DFT results

Task: estimate the r2SCAN+rVV10 result for RbKSnBr4 (I4mm).
Answer: calculated SOC-corrected minimum direct gap 1.01 eV

Q: What does DFT-r2SCAN give for Ba4SrPt (Cmcm)?
A: The net μ_spin (SOC) is 0.31 μB per formula unit.